Simulation summary

Task: estimate the DFT (r2SCAN) result for orthorhombic Mg-In-Bi compound MgIn4Bi (space group Cmcm, no. 63).
Answer: 5s-projected electron count per In site in the occupied bands 1.3, mean energy of the filled indium 5s states measured from the Fermi level -4.95 eV, 5p-projected electron count per In site in the occupied bands 2.0, mean energy of the filled indium 5p states measured from the Fermi level -3.28 eV, 6s-projected electron count per Bi site in the occupied bands 1.8 and mean energy of the filled bismuth 6s states measured from the Fermi level -10.69 eV

Q: What does DFT (r2SCAN) give for tetragonal barium palladium antimonide Ba5Pd2Sb (space group I4/mcm, no. 140)?
A: The 5p-projected electron count per Ba site in the occupied bands is 6.0, the mean energy of the filled barium 5p states measured from the Fermi level is -14.44 eV, the 4d-projected electron count per Pd site in the occupied bands is 9.7, the mean energy of the filled palladium 4d states measured from the Fermi level is -2.77 eV, the 5s-projected electron count per Sb site in the occupied bands is 1.8 and the mean energy of the filled antimony 5s states measured from the Fermi level is -8.99 eV.